DFT results

SrYPd$_{2}$Al$_{4}$ (Amm2) | r²SCAN | energy above hull 45 meV/atom | cohesive energy 4.27 eV/atom | states at Fermi level 0.49 per eV per atom | unenhanced Sommerfeld coefficient 9.28 mJ/(mol K²) | density 5.00 g/cm³
FePtAl2 (P4/mmm) | r²SCAN | energy above hull 99 meV/atom | cohesive energy 5.05 eV/atom | states at Fermi level 0.27 per eV per atom | unenhanced Sommerfeld coefficient 2.60 mJ/(mol K²) | density 9.35 g/cm³ | formation energy with spin-orbit coupling -0.651 eV/atom
CaPdPtGa2 (P4/nmm) | r²SCAN | energy above hull 0.0 meV/atom | cohesive energy 4.39 eV/atom | states at Fermi level 0.53 per eV per atom | unenhanced Sommerfeld coefficient 6.25 mJ/(mol K²) | density 8.54 g/cm³ | formation energy with spin-orbit coupling -0.875 eV/atom
La$_{3}$Rh$_{4}$Ga$_{4}$ (C2/m) | r²SCAN | energy above hull 45 meV/atom | cohesive energy 4.93 eV/atom | states at Fermi level 0.65 per eV per atom | unenhanced Sommerfeld coefficient 16.8 mJ/(mol K²) | density 8.00 g/cm³
YScHf (Cmcm) | r²SCAN | energy above hull 109 meV/atom | cohesive energy 4.73 eV/atom | states at Fermi level 1.24 per eV per atom | unenhanced Sommerfeld coefficient 8.79 mJ/(mol K²) | density 6.55 g/cm³ | formation energy with spin-orbit coupling 0.107 eV/atom
AgV$_{4}$S$_{8}$ (C2/m) | r²SCAN | energy above hull 12 meV/atom | cohesive energy 4.45 eV/atom | states at Fermi level 0.15 per eV per atom | unenhanced Sommerfeld coefficient 4.4 mJ/(mol K²) | density 3.82 g/cm³
CsMnP$_{2}$S$_{7}$ (C2) | r2SCAN+rVV10 | energy above hull 0.0 meV/atom | cohesive energy 3.68 eV/atom | states at Fermi level 0.10 per eV per atom | unenhanced Sommerfeld coefficient 2.8 mJ/(mol K²) | density 2.87 g/cm³
Ca2Zn3Ga (Fmmm) | r²SCAN | energy above hull 31 meV/atom | cohesive energy 2.28 eV/atom | states at Fermi level 0.52 per eV per atom | unenhanced Sommerfeld coefficient 7.32 mJ/(mol K²) | density 4.49 g/cm³